Simulation summary

r²SCAN gives NaInSnF6 in P312 a lowest ω_opt(Γ) (< 0 if imaginary) of 47.98 cm⁻¹.
r2SCAN+D3(BJ)+SOC predicts that Ba3Ti2O7 in Fmm2 (-0.75% uniaxial strain parallel to [010]) has an E(ε) − E(0) of 0.419 meV per atom and a σ (uniaxial, tension positive) of -1.281 GPa.